| compound | space group | theory | remark | result |
|---|---|---|---|---|
| ordered GaTe0.25Se0.25S0.5 | Cm, #8 | SCAN+rVV10 | - | conventional cell volume 398.6 Å³; number of atoms in the cell 16 |
| Pt2Al3 intermetallic | P-3m1, #164 | DFT (PBEsol) | - | cell volume V 79.35 Å³; number of formula units Z 1 |
| WMoTe4 | P-6m2 | rev-vdW-DF2 | - | unit cell volume (6 atoms) 152.5 Å³ |
| VAu4 intermetallic | I4/m, #87 | DFT (PBE) | - | cell volume (Z = 2) 172.5 Å³ |
| CrRu5Al4 intermetallic | P4/mmm, #123 | r2SCAN meta-GGA | - | volume of the unit cell 132.0 Å³; number of atoms in the cell 10 |
| Al3B2As5 | Imm2 | DFT (PBEsol) | - | volume of the unit cell (Z = 2) 375.3 Å³; volume per atom 18.77 Å³ |
| Ge2Si7C | Cm, #8 | DFT (PBEsol) | - | volume of the unit cell 373.7 Å³; number of atoms in the cell 20; volume per atom 18.69 Å³ |
| ruthenium carbide (Ru4C) | P-3m1, #164 | r2SCAN meta-GGA | - | unit cell volume 956.0 Å³; number of atoms in the cell 80; volume per atom 11.95 Å³ |
| cesium rubidium bromide (CsRb2Br3) | P-3m1, #164 | r2SCAN meta-GGA | - | unit cell volume 263.3 Å³; number of atoms in the cell 6; volume per atom 43.89 Å³ |
| magnesium aluminum tin oxide (MgAl2SnO6) | P-3m1, #164 | rigid-ion Morse (force field) | doubtful: it relaxed to a cell whose proportions differ from the given one's by over 8% | unit-cell volume (10 atoms) 105.4 Å³ |
| tungsten titanium boride (W2TiB2) | P4/mbm, #127 | SevenNet-0 (machine-learned potential) | - | unit-cell volume 113.6 Å³; number of formula units Z 2 |
| HfTiV2O8 | C222 | CHGNet 0.3.0 (machine-learned potential) | - | cell volume V (24 atoms) 294.0 Å³ |
| ordered Cs3Ta0.5Nb0.5S4 | P-43m, #215 | DFT (PBEsol) | - | unit cell volume 574.9 Å³; number of atoms in the cell 16 |
| CdAg intermetallic | Pm-3m, #221 | DFT (PBE) | - | unit cell volume 38.81 Å³; number of formula units Z 1 |
| Mg4SSe2Te | I-42m, #121 | r2SCAN meta-GGA | - | unit cell volume 430.2 Å³; number of formula units Z 2; volume per atom 26.88 Å³ |
| zirconium cobalt iridium silicide (Zr2CoIr3Si4) | P-4m2, #115 | r2SCAN meta-GGA | - | volume of the conventional unit cell 152.3 Å³; number of atoms in the cell 10; volume per atom 15.23 Å³ |